Simulation summary

arsenic triselenide (R-3m) by HSE06+D3 => calculated bandgap 0.6 eV; vs lab value: As2Se3 (amorphous): optical gap 1.76 eV (300 K, liquid quenched)
HfSSe (P3m1), at 1.5 GPa by r²SCANh => calculated bandgap 1.1 eV
Pt4S3Se5 (P3m1), biaxially strained by +3% in the (0001) plane, cell otherwise fixed by HSE06+D3(BJ) (remark: doubtful: it relaxed to a cell whose proportions differ from the given one's by over 8%) => calculated bandgap 0.0 eV
Sc4AsTe3 (Cmmm) by OFR2 => calculated bandgap 0.0 eV
NaPd5As2 (Immm) by r²SCAN => calculated bandgap 0.0 eV
K2TaWO6 (Fm-3m) by HSE => calculated bandgap 0.0 eV
calcium iodide (P-3m1), geometry: r2SCAN-rVV10 by HSE06 with spin-orbit coupling => calculated bandgap 4.2 eV; vs lab value: band gap 6.0 eV
BaGa2O4 (P63) by HSE => calculated bandgap 4.8 eV
NiMo3Se8 (R-3) by HSE (remark: doubtful) => calculated bandgap 0.0 eV
Y2SeO6 (I-42m) by HSE12s => calculated bandgap 6.1 eV
2H-ScCuO2 (P63/mmc), at 5 GPa by HSEsol => calculated bandgap 3.6 eV; vs lab value: ScCuO2 (phase not stated) at ambient pressure: optical gap 3.3 eV
CdHfF6 (Fm-3m) by r²SCANh => calculated bandgap 7.7 eV
rubidium hexafluorobromate (R-3m) by r²SCAN => calculated bandgap 4.2 eV
InBiO2 (P63/mmc), -3.6% biaxial strain in the (11-20) plane, other dimensions held by HSE => calculated bandgap 0.0 eV
AgZn3InS5 (P1) by GW (G0W0@r²SCAN) => calculated bandgap 2.6 eV
Ru2SiO6 (P-421m) by r²SCAN => calculated bandgap 0.0 eV
Cs2I3O8(IO3) (P63) by HSE => calculated bandgap 4.3 eV
HgZn4Te5 (R3m), +2% uniaxial strain along [0001], other dimensions held by WC => calculated bandgap 0.4 eV
WO2F2 (Pmc21) by HSE => calculated bandgap 3.8 eV
FeRhCoSi (F-43m) by LDA => calculated bandgap 0.0 eV
MgZnO2 (I41/amd) by HSE => calculated bandgap 3.8 eV; vs lab value: Mg0.5Zn0.5O (alloy): band gap 4.5 eV (film, metastable solid solution)
Hg3Mg6Se4S2Te3 (Cm) by B3PW91 => calculated bandgap 1.4 eV
Ba2InNbO6 (P4/mmm) by r²SCAN => calculated bandgap 0.5 eV
K2MnSe2 (Ibam) by HSE => calculated bandgap 3.2 eV
zinc molybdate (P21/c), -0.5% equibiaxial strain in (001) by HSE => calculated bandgap 5.8 eV; vs lab value: unstrained ZnMoO4 (wolframite, P2/c): band gap 3.22 eV
Ag2HgGeTe4 (I-4) by HSE => calculated bandgap 0.5 eV
ZnAs2F12 (P-1), at p = 6 GPa by M06-SX => calculated bandgap 7.9 eV
InSe3 (P1) by HISS => calculated bandgap 1.9 eV
CoCu2In (P4/mmm), at the lattice parameters of PdCu2In by HSE => calculated bandgap 0.0 eV
LiSnBr3 (R3c), (11-20)-oriented surface, 3.6 Å thick film by GGA-PBEsol => calculated bandgap 3.5 eV
Lu3ScS3O4 (Amm2) by GGA-PBEsol => calculated bandgap 1.7 eV
AgZn2BO4 (I-42m) by r²SCAN => calculated bandgap 0.9 eV